Computed values

Ir3Si4 in Pnma, (100) surface, ending in Si over Si and 2 Ir by r2SCAN => work function Φ 4.47 eV
Fe$_{3}$Tb$_{4}$B$_{6}$(001) in C2/m, No. 12, Fe-terminated, with 2 Tb beneath by r2SCAN => work function Φ 3.44 eV
Ta$_{3}$Ge(023) in Cmcm, No. 63 by r2SCAN => work function Φ 4.46 eV
PdBaAs(11$\bar{2}$0) in P$\bar{6}$m2, No. 187, 10.8 Å thick layer by PBEsol => work function Φ 3.43 eV
MoYLu$_{3}$La$_{2}$Sb$_{2}$(11$\bar{2}$0) in P$\bar{6}$m2, No. 187 by r2SCAN => work function Φ 2.88 eV
NiIr in I41/amd, (101) surface, ending in Ni over Ir by r2SCAN => work function Φ 4.89 eV
Al$_{4}$Cu$_{5}$Ni(010) in Cm, No. 8, 4.1 Å thick layer by WC => work function Φ 4.47 eV
Fe3NiAl4 in P4/mmm, (001) surface, ending in Al over Fe, Al, Fe, Al and Fe by r2SCAN => work function Φ 4.50 eV
BaCaZn in P4/mmm, (110) surface, 5.5 Å film by r2SCAN+SOC => work function Φ 2.56 eV
AgYSi(11$\bar{2}$1) in P$\bar{6}$2m, No. 189, AgSi-terminated, with Y beneath by r2SCAN => work function Φ 3.74 eV
dichromium boride(011) in Fddd, No. 70 by r2SCAN => work function Φ 4.02 eV; vs measured: Cr2B (Fddd): work function = 2.46 eV (extrapolated to 0 K from linear high-temperature dependence)
HfNiAs$_{2}$, (100) slab, about 10 Å thick, orientation given in the ordered crystal's axes, with bismuth in place of the outermost arsenic by HSEsol => work function Φ 4.05 eV
Al$_{2}$Fe$_{6}$B(11$\bar{2}$0) in P$\bar{6}$2m, No. 189, Fe-terminated, with 2 Fe beneath by r2SCAN => work function Φ 3.84 eV
Cr$_{3}$N$_{2}$(01$\bar{1}$2) in R$\bar{3}$c, No. 167, Cr-terminated, with N beneath by r2SCAN => work function Φ 3.78 eV
PtPd$_{2}$MgO$_{6}$(110) in Cmmm, No. 65, O-terminated, with PdPt beneath by r2SCAN => work function Φ 5.02 eV
Sn$_{2}$PtSr$_{2}$(001) in C2/m, No. 12, SrSn-terminated, with Sr beneath by r2SCAN => work function Φ 3.01 eV
WTa$_{3}$Si$_{2}$(130) in Fmm2, No. 42 by r2SCAN => work function Φ 4.36 eV
alpha-zirconium monosilicide(110) in Pnma, No. 62, 8.3 Å thick layer by r2SCAN => work function Φ 3.93 eV
tetragonal DyCoIn5(001) slab in P4/mmm, terminated by DyIn over 2 In by r2SCAN => work function Φ 3.57 eV
PdYGe(031) in Imm2, No. 44, Y$_{3}$PdGe$_{2}$-terminated, with Pd beneath by r2SCAN => work function Φ 3.14 eV
BiSc6S3 in P21/m, (100) surface, ending in Bi over Sc by r2SCAN => work function Φ 3.39 eV
MoW$_{2}$Nb(110) in F$\bar{4}$3m, No. 216, 6.7 Å thick layer by HSE12 => work function Φ 4.79 eV
Ca5Au4 in P21/c, (100) surface by r2SCAN+rVV10 => work function Φ 3.30 eV
CuHf$_{6}$Te$_{2}$, (10$\bar{1}$0) slab, thickness t ≈ 13 Å (ordered-cell indices) by r2SCAN => work function Φ 3.75 eV